Mn2InCr3Se8 in R-3m; r2SCAN meta-GGA; net magnetic moment: 1.36 μB per atom